Simulation summary

* SiO₂ with the CHA topology at 385 K and 1.5 bar: PBE-D3(BJ) energy relative to quartz 14.2 kJ/mol per T